- InGeIrO6 (P-31c, trigonal): r2SCAN elastic stiffness constant C11 350 GPa, elastic stiffness constant C12 170 GPa, elastic stiffness constant C13 126 GPa, elastic stiffness constant C33 210 GPa, elastic stiffness constant C44 83.0 GPa, elastic stiffness constant C15 7.2 GPa
- YGaN2 (R3m, rhombohedral): PET-OMat-S (machine-learned potential) G_VRH 35.54 GPa, isotropic Young's modulus in the Voigt–Reuss–Hill (VRH) scheme 96.94 GPa, elastic stiffness coefficient c11 190.1 GPa, elastic stiffness coefficient c12 75.14 GPa, elastic stiffness coefficient c13 72.18 GPa, elastic stiffness coefficient c33 255.6 GPa
- CaGaH5 (P21), +3% biaxial strain in the (001) plane, other dimensions held: SevenNet-l3i5 (machine-learned potential) (remark: doubtful: it relaxed to a cell whose proportions differ from the given one's by over 8%) lowest ω_opt(Γ) (< 0 if imaginary) 42.55 cm⁻¹
- Y2RhAu3Al4 (P-4m2, tetragonal): r2SCAN CIE L* 75, redness (a*) 4, b* 5, chroma in the CIE L*a*b* colour space 6
- Mn2Pd2PtAu2 (C2/m): r2SCAN 3d-projected electron count per Mn site in the occupied bands 5.4, DOS-weighted average of E − E_F over occupied Mn 3d states -3.42 eV, 4d-projected electron count per Pd site in the occupied bands 9.4, DOS-weighted average of E − E_F over occupied Pd 4d states -2.84 eV, 5d-projected electron count per Pt site in the occupied bands 9.2, DOS-weighted average of E − E_F over occupied Pt 5d states -3.18 eV
- RuCoSi4 (R-3m, rhombohedral), at 20 gigapascals: r2SCAN lattice parameter a 3.660 angstrom, lattice constant c 38.88 angstrom, density ρ 6.016 g/cm3, average nearest-neighbor distance ⟨d_NN⟩ 2.265 angstrom, shortest Si–X distance (X in the first shell) 2.182 angstrom, longest Si bond length in the first coordination shell 2.602 angstrom
- Al8NP7 (P-4m2), at 1.5 GPa: TPSSh calculated E_g 1.48 eV
- anti-CdI2-type dititanium oxide (P-3m1, trigonal): PET-MAD-S 1.6 (machine-learned potential) V/N 12.2 Å³/atom
- Ba13Sn8Si6As22 (I-42m, tetragonal): r2SCAN+rVV10 shifted to the HSE06 gap calculated onset–gap separation (E_onset − E_gap) 0.24 eV, lowest photon energy with direct absorption coefficient α_dir ≥ 10 μm⁻¹ 2.06 eV, direct optical absorption coefficient α at λ = 589 nm 12 per μm, photovoltaic efficiency limit of a 0.5 μm film from direct optical transitions 25.9 %
- cuprous oxide(221) surface (Pn-3m, cubic): r2SCAN γ_surf 0.86 J m⁻²
- TlCa2AcSe4 (P2/m, monoclinic): r2SCAN+rVV10 conduction-band effective mass along the [101] axis 0.34 mₑ, electron effective mass m_e* along the b direction 0.36 mₑ, conduction-band effective mass along the [10−1] axis 5.8 mₑ
- Hf5Ir (C2/m, monoclinic): r2SCAN bulk elastic modulus 119 GPa
- MnIn2Se3S (P1, triclinic): r2SCAN+rVV10 V/N 26.9 Å³/atom
- La2MnGe3 (Fmmm): r2SCAN DOS(E_F) 0.44 per eV per atom
- Li5Mn3Fe2O10 (P-1, triclinic): r2SCAN+U avg. Bader vol. (Li) 3.0 Å³, avg. Bader vol. (Mn) 7.7 Å³, avg. Bader vol. (Fe) 7.6 Å³, avg. Bader vol. (O) 12.9 Å³
- La2Pd3Zn4Ga (P-4m2, tetragonal): r2SCAN Fermi-level DOS projected onto La 5d orbitals (per eV per La atom) 0.97, Fermi-level DOS projected onto La 4f orbitals (per eV per La atom) 0.11, Fermi-level DOS projected onto Pd 4d orbitals (per eV per Pd atom) 0.17, Fermi-level DOS projected onto Zn 3d orbitals (per eV per Zn atom) 0.011, Fermi-level DOS projected onto Ga 4s orbitals (per eV per Ga atom) 0.059, Fermi-level DOS projected onto Ga 4p orbitals (per eV per Ga atom) 0.67
- AlGe8As (R3m, rhombohedral): HSE06 calculated E_g 0.74 eV
- LaScO3 (P-6m2): TPSS electron effective mass m* 0.53 mₑ
- Hf6CuAl2 (P-62m, hexagonal): r2SCAN Im ε_inter at ħω = 3 eV 11, Im ε_inter at ħω = 5 eV 8.4
- Rh2CuAl (P4mm, tetragonal): r2SCAN E_form -0.34 eV per atom
- Pa2Br5 (P21/m): r2SCAN+rVV10 electron effective mass m_e* along the b direction 6.8 mₑ, effective mass of electrons at an angle of 3° to the normal of the (100) plane 41 mₑ
- WRe3Be8 (P3m1, trigonal): r2SCAN density of states at the Fermi level with spin-orbit coupling 0.25 per eV per atom
- LaTi2Ir2 (I4/mmm), (103) surface, ending in Ti over Ir: r2SCAN outward displacement of the outermost Ti atoms relative to the slab centre 0.01 angstrom
- La12InSi6 (Im-3, cubic): r2SCAN number of electrons per f.u. not assigned to any atom 0.79
- Y4RhTe2Se (P2/m): r2SCAN+rVV10 elastic stiffness constant C11 107 GPa, elastic stiffness constant C12 43.0 GPa, elastic stiffness constant C13 47.0 GPa, elastic stiffness constant C22 117 GPa, elastic stiffness constant C23 50.1 GPa, elastic stiffness constant C33 104 GPa
- CuInMo2O8 (C2/c), electrons: HSE06 with spin–orbit coupling largest ratio of power factor to scattering time at 300 K 10 ×10¹⁰ W/(m K² s), largest ratio of power factor to scattering time at 600 K 21 ×10¹⁰ W/(m K² s), largest ratio of power factor to scattering time at 900 K 27 ×10¹⁰ W/(m K² s)
- Cu2ZrTe3 (C2/m, monoclinic), N(Te) defect, 4i site at (0.08, 0, 0.82): r2SCAN+rVV10 with HSE06 band edges (−/0) acceptor level above the valence band 0.02 eV, (−/0) acceptor level below the conduction band 0.28 eV
- LaCo4Ga8 (I4/mmm, tetragonal): r2SCAN V/N 14.9 Å³/atom
- Ir2InGa (P4/mmm, tetragonal): r2SCAN lowest ω_opt(Γ) (< 0 if imaginary) 65.45 cm⁻¹
- PtSn(10-11) [P63/mmc]/InGaSb2(001) [P-4m2] [zincblende (100)] stack: r2SCAN+rVV10 closest atomic contact across the interface 2.44 angstrom, interface dipole potential 0.565 eV
- SrY4Ag5 (P4/mmm, tetragonal): r2SCAN shear modulus μ 25.7 GPa, E-modulus 67.5 GPa, Poisson's ratio ν 0.31, density ρ 6.57 g/cm3, bulk modulus under hydrostatic loading 60.8 GPa, A_U 0.09
- C10H6Br2AgI4N2 (P-1, triclinic), at 3 gigapascals: r2SCAN+D3(BJ) V/N 15.5 Å³/atom